Simulation summary

1. CuGeAs2 (I-42d): DFT-r2SCAN ΔE_hull 33 meV/atom, E_coh 3.40 eV atom⁻¹, Fermi-level density of states 0.52 per eV per atom, band value of the electronic specific heat coefficient 4.84 mJ/(mol K²), volumetric mass density 5.59 g/cm³
2. Rh12Ca2Si7 (P-3): DFT-r2SCAN ΔE_hull 7 meV/atom, E_coh 5.78 eV atom⁻¹, Fermi-level density of states 0.42 per eV per atom, band value of the electronic specific heat coefficient 20.8 mJ/(mol K²), volumetric mass density 8.07 g/cm³